Computed values

LiMn2Ge2 in No. 139 was studied in r2SCAN, where its largest atomic magnetic moment equals 3.64 Bohr magnetons, its volume magnetization μ0M equals 0.00 T, its absolute value of the spin polarization at EF equals 0.0 % and its FM stabilisation energy against the most favourable competing order equals -188 meV per magnetic atom.
Within time-dependent LDA, CsGdS2 in No. 166 is found to have an energy of the dominant peak in the electron energy-loss spectrum from time-dependent DFT of 20.2 eV.
Sc2Ni3Al4Si6 in I4/mmm was studied in PBE, where its E_f equals -0.49 eV/atom.
Within r2SCAN, AcPd2Ga in No. 62 is found to have a mean atomic volume of 21.1 Å³/atom.
Within r2SCAN+U, MnReBr6 in P-62m is found to have an E_f of -0.71 eV/atom.
When unstrained ZrO2 (P42/nmc) is measured, the thermal conductivity is 2.3 W/(m K) (TZP ceramic). When unstrained ZrO2 (tetragonal, P42/nmc) is measured, the thermal conductivity is 2.5 W/(m K) (ceramic, 293 K, Y2O3-stabilised (Y-TZP)). Within PBEsol, ZrO2 in P42/nmc (+1% biaxial strain in the (001) plane) is found to have a softest optical mode frequency at q = 0 (negative if unstable) of 93.07 cm-1, an isotropic average of the lattice thermal conductivity tensor at 300 K of 4.243 W/m-K, a basal-plane (⊥ c) lattice thermal conductivity at T = 300 K of 4.597 W/m-K, a c-axis lattice thermal conductivity at 300 K of 3.536 W/m-K and a directionally averaged lattice thermal conductivity at 300 K without isotope scattering of 4.253 W/m-K.
Within PBEsol, Zr3P2Te in No. 166 is found to have a crystal density of 6.48 g/cm^3 and a DOS at the Fermi level of 0.42 per eV per atom.
Within r2SCAN, SiBCP in No. 160 is found to have an E_f of -0.25 eV/atom.